CoPt5 [Cmmm, no. 65] by BEEF-vdW (remark: doubtful: it includes the strain energy of another functional's geometry) → energy of formation -0.04 eV per atom
Sc2Rh4Cu2B [I4/mmm, no. 139], neutral Sc_Cu, 36-atom cell, chemical potentials of the pure elements by DFT-r2SCAN → defect formation energy -0.22 eV
V2Rh5Pt5 [C2/m, no. 12] by DFT-r2SCAN → unscreened plasma energy of free electrons 3.66 eV, least unscreened plasma energy over polarisations 3.12 eV, plasmonic quality −ε1/ε2 at 633 nm 0.53, sunlight absorbed by an opaque piece 24 %, daylight through a 10 nm film 8 %, width of hyperbolic range 0.00 eV
W2Co5Ir [Amm2] by DFT-r2SCAN → states at Fermi level with spin-orbit coupling 0.53 per eV per atom, cohesive energy with spin-orbit coupling 5.58 eV/atom
SbTeBr [P3m1], sheet, 3 layers by N12 (remark: doubtful) → work function 6.11 eV
C13H10CrO5S [P-1, no. 2] by r2SCAN+rVV10 → quadrupole coupling size (S) 34.7 MHz, highest NQR line (S) 18.6 MHz
Ba2InO3F [P4/nmm, no. 129] by DFT-r2SCAN → hole mass (in the ab plane) 0.60 m_e
Hf6NiSi2 [P-62m, no. 189] by DFT-r2SCAN → colour CIELAB (L*) 77, colour CIELAB (a*) 3, colour CIELAB (b*) 1, colour CIELAB (C*) 3